{"compound": "LaPt₅", "space_group": "P6/mmm, hexagonal", "method": "WC", "density of states N(E) averaged over approximately EF ± 0.2 eV [states/eV per atom]": 0.647}